| crystal | space group | case | functional | remark | result |
|---|---|---|---|---|---|
| monoclinic BiHgNa₃ | P2₁/m, no. 11 | - | r²SCAN+rVV10 | - | ΔH_f -0.40 eV/atom |
| monoclinic WAc₂LiO₆ | P2₁/c, no. 14 | - | r²SCAN+U | - | per-atom electron population of the occupied Ac(6d) states 1.1; actinium 6d band centre (filled states only, valence band top at zero) -4.69 eV; per-atom electron population of the occupied Ac(5f) states 0.4; actinium 5f band centre (filled states only, valence band top at zero) -4.12 eV; per-atom electron population of the occupied W(5d) states 3.2; tungsten 5d band centre (filled states only, valence band top at zero) -5.29 eV |
| Ba7In(BO3)6 | R-3 | - | r2SCAN meta-GGA | - | rms vibrational amplitude of oxygen in the c direction at 298 K 0.105 Å; root mean square atomic displacement (O, ⊥ c, 298 K) 0.116 Å |
| Na2SnSTe2 | P3m1 | - | r2SCAN meta-GGA | - | volume 27.8 Å³ per atom |
| tetragonal In₄Au₃PdLa₂ | P-4m2, no. 115 | - | r2SCAN meta-GGA | - | lanthanum 5d density of states at the Fermi energy per eV per lanthanum atom 1.03; lanthanum 4f density of states at the Fermi energy per eV per lanthanum atom 0.11; palladium 4d density of states at the Fermi energy per eV per palladium atom 0.30; gold 5d density of states at the Fermi energy per eV per gold atom 0.11; indium 5s density of states at the Fermi energy per eV per indium atom 0.047; indium 5p density of states at the Fermi energy per eV per indium atom 0.55 |
| Sr2RuCoO6 | C2/m | neutral Ru vacancy, 40-atom cell | WC | - | average DOS within approximately ±0.4 eV of the Fermi level 0.568 states/eV per atom; spin polarization ratio near the Fermi energy -6.36 %; total spin magnetic moment of the cell 17.15 Bohr magnetons; largest atomic spin magnetic moment 2.015 Bohr magnetons |
| film of P3₁21 GeO₂ (10-10) on Pmc2₁ InGaN₂ (010) [wurtzite (10-10)] | - | - | r²SCAN+rVV10 | - | minimum atom–atom distance between film and substrate 1.82 Å |
| Hf/Ge (001) interface | - | - | r2SCAN meta-GGA | - | interfacial energy per unit area (γ_int) -0.975 J m⁻² |
| tetragonal CuIrMg₂ | P4/mmm, no. 123 | - | r2SCAN meta-GGA | - | reflectance at a wavelength of 450 nm 55 %; reflectance at a wavelength of 550 nm 63 %; reflectance at a wavelength of 633 nm 70 %; reflectance at a wavelength of 650 nm 71 % |
| D019 SnTi₃ | P6₃/mmc, no. 194 | - | r²SCAN+rVV10 | - | calculated VBM–CBM gap 0.00 eV |
| a-Ta₀.₉Hf₀.₁O₂.₄₅/Si₃Ge interface | - | - | r2SCAN meta-GGA | a learned potential made the glass; this method failed its lab check | dielectric film density 7.038 g/cm3; insulator ε_∞ 3.941 |
| orthorhombic CeLi₄O₄ | Cmcm, no. 63 | - | r²SCAN shifted to the HSE06 gap | - | direct-transition absorption onset at α = 1 × 10⁴ cm⁻¹ 3.92 eV; calculated offset of the absorption onset above the band gap 0.22 eV; direct-transition absorption onset at α = 10 × 10⁴ cm⁻¹ 4.04 eV; α at 589 nm (direct transitions only) 0.00 per μm; theoretical maximum power conversion efficiency of a 0.5 μm thick solar cell from direct absorption 0.3 % |
| tetragonal GaPt₉Fe₂ | P4/mmm, no. 123 | - | r2SCAN meta-GGA | metallic, and in good metals electrons carry most of the heat | bulk-to-shear modulus ratio 2.83; speed of sound (longitudinal) 4.47 km s⁻¹; sound velocity v_T (shear mode) 2.19 km s⁻¹; average sound velocity 2.46 km s⁻¹; Debye temperature 299 K; minimum lattice thermal conductivity 0.82 W/(m·K) |
| orthorhombic SnAg | Amm2, no. 38 | - | r2SCAN meta-GGA | - | volume 23.1 Å³ per atom |
| W3Al2C | P4132 | - | r2SCAN meta-GGA | - | volumetric mass density 12.74 g/cm3; energy above the lowest-energy combination of other phases 112 meV per atom; E_coh 6.49 eV/atom; density of states at the Fermi level 0.46 per eV per atom |
| rhombohedral Pb₈InRb₅ | R-3m, no. 166 | holes | HSE06 + SOC | - | thermoelectric power at room temperature and a carrier density of 1e+18 cm⁻³ 581 μV/K; thermoelectric power at room temperature and a carrier density of 1e+19 cm⁻³ 384 μV/K; thermoelectric power at room temperature and a carrier density of 1e+20 cm⁻³ 197 μV/K; thermoelectric power at room temperature and a carrier density of 1e+21 cm⁻³ 35 μV/K |